DFT results

Calculations on SrBiO3 (space group R3) with DFT-r2SCAN yield a static dielectric constant of 22.1.
Calculations on the gadolinium hafnium oxide Gd₄Hf₃O₁₂ (space group P1̄, #2) with r2SCAN and HSE06 yield a static dielectric constant of 17.6.